Computed values

Formula, Symmetry, System, Method, Remark, Result, experimental value
Ag1 O6 Te1 Zr1, "C2/c, monoclinic", -, r²SCAN, -, G 35.5 GPa; E 92.2 GPa; ν 0.30; volumetric mass density 5.80 g cm⁻³; bulk modulus 59.6 GPa; universal anisotropy index A^U 1.9, -
Ni2 O8 Sr1 V2, "I4_1cd, tetragonal", -, r2SCAN+U, -, highest spin moment in any atom-centred sphere 1.68 μB; mean spin-splitting energy over the uppermost 1 eV of the occupied bands 0.012 eV; average spin splitting in the lowest 1 eV of unoccupied states 0.013 eV; E(best non-AM order) − E(best AM order) 0.0 meV per magnetic atom, -
Ga2 Hf1 Ti3, "Pmc2_1, orthorhombic", -, GGA-PBEsol, -, DOS near EF (about ±0.4 eV) 1.165 states/eV per atom, -
gamma-iron disilicide, -, +2.4% (001) biaxial strain, r²SCAN, -, calculated bandgap 0.00 eV, "unstrained FeSi2 (β, Cmce): band gap = 0.85 eV (direct, approximate)"
kesterite Cu2ZnSnSe4, I-4, "Mo substituting for Cu (site 1 of 2), 1 in 8", optB86b-vdW, doubtful: it includes the strain energy of another functional's geometry, substitution energy 2.15 eV, -
Ca2AlO3Br, P4/nmm, -, r2SCAN+rVV10, -, electron DOS mass mde 1.2 m_e; effective density of states at the conduction band edge at 300 K 3.4e+19 cm⁻³; energy offset of the second conduction band from the first 0.24 eV; hole mass 1.3 m_e; DOS effective mass m*_DOS (holes) 2.9 m_e; Nv at 300 K 1.2e+20 cm⁻³, -
Ca2RhNbO6, P21/c, -, r²SCAN, -, F_vib(50 K) 65 meV atom⁻¹; F_vib(100 K) 64 meV atom⁻¹; F_vib(200 K) 56 meV atom⁻¹; F_vib(298 K) 40 meV atom⁻¹; F_vib(600 K) -44 meV atom⁻¹; F_vib(1000 K) -212 meV atom⁻¹, -
Cu2 Ge1 Se4 Sr1, "Ama2, orthorhombic", "Cu-site vacancy, in the growth environment that most promotes this defect", r2SCAN with HSE06 band edges, -, defect formation energy of the 0 charge state for EF at the valence band edge 0.74 eV; defect formation energy of the -1 charge state for EF at the valence band edge 0.83 eV, -
rhombohedral Fe2O3(0001)/hexagonal SrIn2P2(0001), -, -, r2SCAN+rVV10, -, work of separation (WoS) 1.52 J/m²; shortest distance across the interface 2.14 Å; interface dipole barrier -1.73 eV, -
Lu2 O7 Zr2, "C2/m, monoclinic", -, r²SCAN, -, volume 15.8 Å³ per atom, -
Cu2 Ni6 Pt1, "C2/m, monoclinic", -, r²SCAN, -, μ_0M_s 0.50 T; spin polarisation P(EF) -69 %, -
In2Ga2AlP5, Imm2, -, GGA-PBEsol, -, static εr 12.8, -